TiCo5Pt4 [P4/mmm, #123] was studied in PBEsol+DMFT, where its Sommerfeld coefficient equals 288.1 mJ/(mol K²). HfMoFe4 [F-43m, #216] was studied in DFT-r2SCAN, where its energy above the convex hull equals 114 meV per atom, its cohesive energy equals 5.13 eV atom⁻¹, its DOS at the Fermi level equals 0.82 per eV per atom, its γ_bare equals 11.64 mJ/(mol K²), its crystal density equals 9.99 g cm⁻³ and its formation energy per atom including spin-orbit coupling equals -0.020 eV atom⁻¹. Within DFT-r2SCAN, Sc2Hf2Zr [R-3m, #166] is found to have an energy above the convex hull of 96 meV per atom, a cohesive energy of 5.21 eV atom⁻¹, a DOS at the Fermi level of 1.26 per eV per atom, a γ_bare of 14.90 mJ/(mol K²), a crystal density of 7.63 g cm⁻³ and a formation energy per atom including spin-orbit coupling of 0.082 eV atom⁻¹. A (1 0 0) slab of β-MoGe2 (4.9 Å film) was studied in PBEsol+DMFT, where its Sommerfeld coefficient equals 4.602 mJ/(mol K²). Within DFT-r2SCAN, Ba2SrBiO6 [P21/c, #14] is found to have a constant-volume heat capacity at 50 K of 69 J/(mol K), a constant-volume heat capacity at 100 K of 134 J/(mol K), a constant-volume heat capacity at 200 K of 194 J/(mol K), a constant-volume heat capacity at 298 K of 219 J/(mol K), a constant-volume heat capacity at 600 K of 241 J/(mol K) and a constant-volume heat capacity at 1000 K of 246 J/(mol K). Li2NbO3 [C2/m] was studied in DFT-r2SCAN, where its vibrational entropy S_vib at T = 50 K equals 3.6 J/(mol K), its vibrational entropy S_vib at T = 100 K equals 18.6 J/(mol K), its vibrational entropy S_vib at T = 200 K equals 62.4 J/(mol K), its vibrational entropy S_vib at T = 298 K equals 103.2 J/(mol K), its vibrational entropy S_vib at T = 600 K equals 193.2 J/(mol K) and its vibrational entropy S_vib at T = 1000 K equals 266.4 J/(mol K). BaPdSn2 [R-3m, #166] was studied in DFT-r2SCAN, where its energy above the convex hull equals 11 meV per atom, its cohesive energy equals 3.90 eV atom⁻¹, its DOS at the Fermi level equals 0.36 per eV per atom, its γ_bare equals 3.36 mJ/(mol K²), its crystal density equals 6.94 g cm⁻³ and its formation energy per atom including spin-orbit coupling equals -0.735 eV atom⁻¹. Within DFT-r2SCAN, RhPt2Cu [I4/mmm, #139] is found to have an energy above the convex hull of 29 meV per atom, a cohesive energy of 5.26 eV atom⁻¹, a DOS at the Fermi level of 1.01 per eV per atom, a γ_bare of 9.56 mJ/(mol K²), a crystal density of 16.46 g cm⁻³ and a formation energy per atom including spin-orbit coupling of -0.089 eV atom⁻¹. Tl5PaTe4 [C2/m, #12] was studied in r2SCAN+rVV10, where its energy above the convex hull equals 44 meV per atom, its cohesive energy equals 3.36 eV atom⁻¹, its DOS at the Fermi level equals 0.19 per eV per atom, its γ_bare equals 4.5 mJ/(mol K²), its crystal density equals 8.59 g cm⁻³ and its formation energy per atom including spin-orbit coupling equals -0.455 eV atom⁻¹. Sc12Co6Bi [Im-3, #204] was studied in DFT-r2SCAN, where its energy above the convex hull equals 38 meV per atom, its cohesive energy equals 4.42 eV atom⁻¹, its DOS at the Fermi level equals 0.38 per eV per atom, its γ_bare equals 17.3 mJ/(mol K²), its crystal density equals 5.01 g cm⁻³ and its formation energy per atom including spin-orbit coupling equals -0.255 eV atom⁻¹. Within DFT-r2SCAN, NaBa3Si23 silicon clathrate is found to have an energy above the convex hull of 32 meV per atom, a cohesive energy of 4.37 eV atom⁻¹, a DOS at the Fermi level of 0.37 per eV per atom, a γ_bare of 23.8 mJ/(mol K²) and a crystal density of 3.30 g cm⁻³. TiV2WN4 [P3m1] (on the lattice of TiTa2WN4) was studied in PBEsol+DMFT, where its Sommerfeld coefficient equals 6.648 mJ/(mol K²). Experimentally, LiFeO2 (cubic, Fm-3m) has a standard entropy of 75.3 J/(mol K) (298 K). Within r2SCAN+U, gamma-LiFeO2 [I41/amd] is found to have a vibrational entropy S_vib at T = 50 K of 2.0 J/(mol K), a vibrational entropy S_vib at T = 100 K of 11.2 J/(mol K), a vibrational entropy S_vib at T = 200 K of 39.6 J/(mol K), a vibrational entropy S_vib at T = 298 K of 66.8 J/(mol K), a vibrational entropy S_vib at T = 600 K of 127.2 J/(mol K) and a vibrational entropy S_vib at T = 1000 K of 176.0 J/(mol K). Hf2TiAl [P4/mmm, #123] was studied in DFT-r2SCAN, where its energy above the convex hull equals 35 meV per atom, its cohesive energy equals 5.49 eV atom⁻¹, its DOS at the Fermi level equals 0.81 per eV per atom, its γ_bare equals 7.60 mJ/(mol K²), its crystal density equals 9.45 g cm⁻³ and its formation energy per atom including spin-orbit coupling equals -0.238 eV atom⁻¹. Within DFT-r2SCAN, Y2CuGa5 [I4mm, #107] is found to have an energy above the convex hull of 144 meV per atom, a cohesive energy of 3.78 eV atom⁻¹, a DOS at the Fermi level of 0.23 per eV per atom, a γ_bare of 4.32 mJ/(mol K²) and a crystal density of 6.42 g cm⁻³. Within DFT-r2SCAN, Ca2Ag4Al5 [Immm, #71] is found to have an energy above the convex hull of 61 meV per atom, a cohesive energy of 3.29 eV atom⁻¹, a DOS at the Fermi level of 0.32 per eV per atom, a γ_bare of 8.2 mJ/(mol K²) and a crystal density of 4.81 g cm⁻³.